DFT results

HSE06 gives trigonal HgPbSe (P3m1, trigonal) (keeping the HgSnSe lattice) a calculated Eg of 0.00 eV.